DFT results

Within DFT (PBEsol), BaLa2Co in R3m is found to have a unit-cell volume (hexagonal axes) of 414.8 Å³ and a number of atoms in the cell of 12. Cd4Te3Se in P-43m was studied in PET-MAD-S 1.6 (machine-learned potential), where its unit-cell volume equals 268.9 Å³, its number of atoms in the cell equals 8 and its volume per atom equals 33.61 Å³. Ga3PAsSb in P3m1 was studied in DFT (PBE), where its unit-cell volume equals 148.5 Å³ and its number of formula units Z equals 1. C in Fd-3m was studied in PBE+D3(BJ), where its unit-cell volume (8 atoms) equals 45.39 Å³. Within DFT (LDA), Ge2Ga2Se5 in P-3m1 is found to have a unit-cell volume (9 atoms) of 192.9 Å³. Within MS-PBEl, La3CuO6 (lanthanum copper oxide) in P2/m is found to have a unit-cell volume of 150.5 Å³ and a number of atoms in the cell of 10. Within LAK, Pb3Zn2S5 (lead zinc sulfide) in I-4m2 is found to have a unit-cell volume (20 atoms) of 583.6 Å³. ZnBeO2 in Pna21 was studied in r²SCANh, where its unit-cell volume equals 143.0 Å³ and its number of atoms in the cell equals 16. Within MACE-MPA-0 (machine-learned potential), Nb2Ir3Pt3 in Fmmm is found to have a unit-cell volume of 495.1 Å³ and a number of atoms in the cell of 32. Within DFT (r2SCAN), ilmenite-type NaNbO3 in R-3 is found to have a unit-cell volume (hexagonal axes, 30 atoms) of 384.0 Å³ and a volume per atom of 12.80 Å³. Within PET-OMAD-S (machine-learned potential), AlB2-type hafnium diboride in P6/mmm is found to have a unit-cell volume of 29.27 Å³ and a number of atoms in the cell of 3. Al(OH)F2·H2O in C2/m was studied in r²SCAN+rVV10, where its unit-cell volume (32 atoms) equals 255.0 Å³. Within DFT (PBEsol), LiScTe2 (lithium scandium telluride) in Pnnm is found to have a unit-cell volume of 196.5 Å³, a number of atoms in the cell of 8 and a volume per atom of 24.56 Å³. CdMg2ZnTe4 (cadmium magnesium zinc telluride) in Pmm2 was studied in DFT (LDA), where its unit-cell volume equals 253.9 Å³, its number of formula units Z equals 1 and its volume per atom equals 31.73 Å³. BaCaTi2O6 in Amm2 was studied in DFT (PBEsol), where its unit-cell volume equals 242.8 Å³ and its number of atoms in the cell equals 20. Within Stillinger-Weber (force field), CdHg6Se7 (cadmium mercury selenide) in R3m is found to have a unit-cell volume (hexagonal axes) of 1179 Å³, a number of atoms in the cell of 42 and a volume per atom of 28.08 Å³. Within HSEsol, Nb3MoW intermetallic in Cmcm is found to have a unit-cell volume of 329.5 Å³ and a number of formula units Z of 4. Within r²SCAN+rVV10, K3SnBS5 in P21/m is found to have a unit-cell volume of 546.2 Å³ and a number of formula units Z of 2. NdIr3B2 (neodymium iridium boride) in P6/mmm was studied in DFT (PBEsol), where its unit-cell volume equals 79.78 Å³ and its number of atoms in the cell equals 6. Within DFT (LDA), WRhPtNi intermetallic in I-4m2 is found to have a unit-cell volume of 106.3 Å³, a number of formula units Z of 2 and a volume per atom of 13.28 Å³. Within DFT (r2SCAN), YRhTe (yttrium rhodium telluride) in F-43m is found to have a unit-cell volume of 274.8 Å³ and a number of atoms in the cell of 12. Within DFT (r2SCAN), Dy2TeS2 in Immm is found to have a unit-cell volume of 300.8 Å³ and a number of formula units Z of 2. Within r²SCAN+rVV10, Hg2Zn3O5 (mercury zinc oxide) in P-3m1 is found to have a unit-cell volume of 112.3 Å³ and a number of formula units Z of 1. Zn2PbSeS3 in Cm was studied in DFT (r2SCAN), where its unit-cell volume equals 335.0 Å³ and its number of atoms in the cell equals 14. Within DFT (PBEsol), zinc-blende CdS in F-43m is found to have a unit-cell volume (8 atoms) of 197.6 Å³ and a volume per atom of 24.70 Å³. Within DFT (r2SCAN), Co2Pt in Cmcm is found to have a unit-cell volume (12 atoms) of 149.2 Å³ and a volume per atom of 12.43 Å³. Within DFT (r2SCAN), PbBiO(PO4) in P-1 is found to have a unit-cell volume (Z = 2) of 244.3 Å³ and a volume per atom of 15.27 Å³. W2VSi6 (tungsten vanadium silicide) in C222 was studied in DFT (r2SCAN), where its unit-cell volume equals 235.4 Å³ and its number of atoms in the cell equals 18. Within DFT (PBE), Ba3V2O7 (barium vanadium oxide) in I4/mmm is found to have a unit-cell volume of 336.3 Å³, a number of atoms in the cell of 24 and a volume per atom of 14.01 Å³. Rb2NaRhBr6 (rubidium sodium rhodium bromide) in P-3m1 was studied in optB88-vdW, where its unit-cell volume equals 321.4 Å³ and its number of formula units Z equals 1. Within MACE-MPA-0 (machine-learned potential), NbFePd4 in Cmmm is found to have a unit-cell volume (Z = 2) of 181.6 Å³. Within DFT (r2SCAN), PrHf4N6 (praseodymium hafnium nitride) in Cmcm is found to have a unit-cell volume of 564.1 Å³ and a number of formula units Z of 4.